First-principles data

* Ag2FeSbC2O4F12 (space group Cm): r²SCAN+rVV10 gain of the lowest order found, collinear or not, over the try's own 0.0 meV per magnetic atom, gain of a non-collinear order with the crystal held 0.0 meV per magnetic atom, gain of a non-collinear order over the lowest collinear one 0.0 meV per magnetic atom, gain of a non-coplanar order over the lowest flat or collinear one 0.0 meV per magnetic atom, lead of the lowest order, collinear or not, over parallel spins 0.0 meV per magnetic atom, magnetisation with spins free to turn 0.17 T